Computed values

Within r²SCAN, Gd3Y5O12 [P1] is found to have a volume of the unit cell (40 atoms) of 609.2 Å³.
Cd3In3P3SeS2 [Cm] was studied in MACE-MPA-0 (machine-learned potential), where its unit cell volume (Z = 2) equals 643.9 Å³.
SrAg2GaGe [Imm2] was studied in PET-OMat-S (machine-learned potential), where its unit-cell volume (10 atoms) equals 225.5 Å³.
Within r2SCAN+rVV10, Sr7Cd4As4Te5 [R-3m] is found to have a cell volume V (hexagonal axes, Z = 3) of 1862 Å³.
Within PBE, Ti3ZrNb2N6 [P3m1] is found to have a volume of the conventional unit cell of 125.0 Å³ and a number of atoms in the cell of 12.
Within r²SCAN, LiV2Br2Cl4 [Pnn2] is found to have a conventional cell volume (Z = 2) of 394.2 Å³.
Within r²SCAN, Cs2MgGe4 [F-43m] is found to have a unit cell volume (Z = 4) of 903.0 Å³.
Within PBEsol, Sc2ZnSnN4 [Pm] is found to have a unit cell volume (Z = 1) of 110.4 Å³ and a volume per atom of 13.80 Å³.